Simulation summary

* In2SSe2 in Cm: SevenNet-0+D3(BJ) (machine-learned potential) unit cell volume 274.9 Å³, number of atoms in the cell 10